Simulation summary

C12H12CdCl2N4 [P-1] by r2SCAN+rVV10 -> volume of the unit cell 647.9 Å³, number of formula units Z 2
Tb2ScSe3 [P-3m1] by r2SCAN meta-GGA -> volume of the unit cell 136.5 Å³, number of atoms in the cell 6, volume per atom 22.75 Å³
AgGaP2Se6 [P-31c] by HSE06+D3 -> volume of the unit cell 445.4 Å³, number of formula units Z 2, volume per atom 22.27 Å³
BaFe4Sb12 [Im-3] by DFT (PBE) -> volume of the unit cell 791.0 Å³, number of atoms in the cell 34